Computed values

rhombohedral HfCoF₆ [R-3]; r2SCAN+U; elastic constant (C15) -1.3 GPa